Simulation summary

- a-W₇₉N₂₁: r2SCAN (remark: a learned potential made the glass; some cells are partly ordered; not converged) thermopower at 300 K -1.3 μV/K